We ran DFT (r2SCAN) on orthorhombic intermetallic Sc6Rh5Ir in Cmmm and found that its interband ε2 (0.5 eV) is 99, its interband ε2 (0.75 eV) is 65, its interband ε2 (1 eV) is 44, its interband ε2 (1.25 eV) is 25, its interband ε2 (1.5 eV) is 18 and its interband ε2 (2 eV) is 9.8.

When rhombohedral Sc3IrO6 (scandium iridium oxide) in R-3 is calculated with r²SCANh, the energy of formation is -3.08 eV per atom.

When Zn3Te2Cl2 in I213 is calculated with DFT-PBEsol, the static permittivity is 15.1.

We ran DFT (r2SCAN) on trigonal Ti3CrIn2C2 (titanium chromium indium carbide) in P3m1 and found that its states at the Fermi level is 0.29 per eV per atom.

When orthorhombic Cu3InO6 (copper indium oxide) in Cmmm is calculated with hybrid DFT (HSE06) (remark: without scattering by spins, k-mesh untested), the lattice thermal conductivity along a at 300 K by the Boltzmann equation in HSE06 is 13.08 W/(m K), the lattice thermal conductivity along b at 300 K by the Boltzmann equation in HSE06 is 11.49 W/(m K), the lattice thermal conductivity along c at 300 K by the Boltzmann equation in HSE06 is 14.15 W/(m K), the mean lattice thermal conductivity with one isotope of each element at 300 K by the Boltzmann equation in HSE06 is 12.99 W/(m K) and the lattice thermal conductivity in its best direction at 300 K by the Boltzmann equation in HSE06 is 14.15 W/(m K).

We ran DFT (r2SCAN) on cubic GeF3 in Fm-3m (remark: has imaginary modes; without LO-TO splitting) and found that its top optical phonon is 629 cm⁻¹.

We ran HSE12s on trigonal BaCoSiO6 in P312 (on the lattice of BaIrSiO6) (remark: doubtful: the run may have ended in a false, metastable or unconverged electronic or spin state; without LO-TO splitting) and found that its top optical phonon is 1211 cm⁻¹.

We ran DFT (LDA) on tetragonal intermetallic VCrNi8 in P4/m (remark: doubtful: the average over energy may be far from the value at the Fermi level itself, and can even change the other way) and found that its density of states within about 0.2 eV of the Fermi level is 1.239 states/eV per atom.

When a nitrogen dopant on an antimony site in half-Heusler ScNiSb in F-43m is calculated with r²SCAN with HSE06 band edges, the unpaired electrons (charge 0) is 0.00 and the unpaired electrons (charge -1) is 1.

When orthorhombic Al2CO (aluminum monoxycarbide) in Pna2_1 is calculated with DFT (r2SCAN) (remark: signs depend on the cell's orientation), the second-harmonic coefficient (d33) is -3.04 pm/V, the second-harmonic coefficient (d31) is -0.95 pm/V and the second-harmonic coefficient (d32) is 0.22 pm/V.

We ran DFT (r2SCAN) on monoclinic BaCaCuO3 (barium calcium copper oxide) in C2/m and found that its vibrational free energy (50 K) is 49 meV/atom, its vibrational free energy (100 K) is 47 meV/atom, its vibrational free energy (200 K) is 35 meV/atom, its vibrational free energy (298 K) is 13 meV/atom, its vibrational free energy (600 K) is -91 meV/atom and its vibrational free energy (1000 K) is -287 meV/atom.

When rhombohedral PtSe2 (platinum diselenide) in R-3m is calculated with r²SCAN+rVV10, the highest phonon frequency is 234 cm-1, the mean phonon frequency is 166 cm-1, the Debye temperature of the mean phonon frequency is 319 K, the widest phonon gap is 0 cm-1, the zero point energy is 30.9 meV/atom and the isochoric specific heat at 298 K is 0.200 J/(g K).

When rhombohedral Ba3(AsO4)2 (barium arsenate) in R-3m is calculated with r²SCAN, without spin-orbit coupling, over all directions, the mean electron mass is 0.44 electron masses.

When orthorhombic BaSrMgSbAs in Cmc2_1 is calculated with r²SCAN+rVV10 and r²SCAN, the largest shear thickness coupling k2 is 8.2 %, the largest clamped film e31f is 0.55 C/m² and the largest harvesting figure is 2.2 GPa.

We ran DFT (r2SCAN) on tetragonal CuGa5S8 (copper gallium sulfide) in P-42m and found that its net moment is 0.00 μB per atom.

We ran r²SCAN+rVV10 on the Zr3GeO8 (001)/Cu (100) interface (remark: this method missed its lab check) and found that its static permittivity of the film's bulk crystal along the normal is 15.7 and its electronic permittivity of the film's bulk crystal along the normal is 4.56.

We ran r²SCAN shifted to the HSE06 gap + spin-orbit coupling on monoclinic intermetallic CsRbCdPb in P2_1/m and found that its refractive index at long wavelengths is 3.40, its electronic permittivity is 11.5, its refractive index at 589 nm is 3.22, its birefringence at long wavelengths is 0.724, its birefringence at 589 nm is 1.236 and its onset of direct absorption at 1 per μm is 0.76 eV.

We ran SevenNet-l3i5 (machine-learned potential) on hexagonal intermetallic DyZnAl in P-62m and found that its lowest optical phonon at the zone centre (negative if imaginary) is 66.73 cm⁻¹.

When orthorhombic Sb2Te3 (antimony(III) telluride) in Pnma is calculated with r²SCAN+rVV10, the density is 6.02 g/cm³, the energy above competing phases is 16 meV/atom and the cohesive energy is 2.73 eV/atom. In the lab, Sb2Te3 (R-3m) shows a density of 6.49 g/cm³ and a cohesive energy of 2.53 eV per atom (heats of formation).

When monoclinic Sr2CePaN4 (strontium cerium protactinium nitride) in P2/m is calculated with DFT (r2SCAN), the net moment is 0.11 μB per atom.

We ran DFT (r2SCAN) on orthorhombic CaLa2PdPt2Sn3 in Amm2 and found that its unscreened plasma energy of free electrons is 2.91 eV, its least unscreened plasma energy over polarisations is 2.57 eV, its lowest plasmon is 13.25 eV, its plasmonic quality −ε1/ε2 at 633 nm is 0.18, its sunlight absorbed by an opaque piece is 47 % and its daylight through a 10 nm film is 27 %.

We ran DFT (r2SCAN) on orthorhombic intermetallic Ti3PdAl2 in Cmmm and found that its magnon bandwidth is 509 meV and its fastest magnon speed is 17 km/s.

When tetragonal intermetallic PdCuAu in I4mm is calculated with hybrid DFT (HSE06), the calculated band gap is 0.00 eV.

When NbWMn4 in P63mc (double counting: fixed, bands: r2scan, kelvin: 600) is calculated with r²SCAN+DMFT at 600 K with a fixed double counting, the magnetic ions' share of the states at the poorer edge of the gap by DMFT, taken as 0 if there is no gap or a wide band sets it is 0.00 %.

We ran DFT (r2SCAN) on a neutral nitrogen vacancy defect (site 2 of 2) in rhombohedral Zr3N2 (zirconium nitride) in R3m (35-atom cell, N-rich) and found that its defect formation energy is 3.25 eV.

We ran DFT (r2SCAN) on the (001) surface plane of tetragonal intermetallic Pr2NiGa12 in P4/nbm (no spin) and found that its surface energy is 1.02 J/m².

We ran r²SCAN with HSE06 band edges on an antimony vacancy defect in trigonal LaPdSbO6 in P312 (in equilibrium with the phases into which the crystal would decompose) and found that its formation energy with Fermi level at valence band top (charge -3) is 13.56 eV and its formation energy with Fermi level at valence band top (charge -5) is 19.28 eV.

When a random alloy of Ca0.9Sr0.1Ni4O8 in R-3m is calculated with r²SCAN+U, the mean sizes of spin moments in atomic spheres (Ni) is 0.43 μB.

We ran DFT-PBEsol on RuIrNi2Al4 in Pmm2 and found that its volume is 12.6 Å³ per atom.

We ran DFT (r2SCAN) on hexagonal Hf5Ge3O in P6_3/mcm (no spin) and found that its volume is 16.6 Å³ per atom.

When triclinic C18H14Cl2PdSe2 in P-1 is calculated with r²SCAN+rVV10, the mean Bader basin volume (Pd) is 18.6 Å³, the mean Bader basin volume (C) is 11.2 Å³, the mean Bader basin volume (H) is 6.3 Å³, the mean Bader basin volume (Se) is 22.1 Å³ and the mean Bader basin volume (Cl) is 32.4 Å³.

We ran DFT (r2SCAN) on hexagonal Tb3FeGaS7 (terbium iron gallium sulfide) in P6_3 and found that its distance to the next valence band of its spin is 0.80 eV.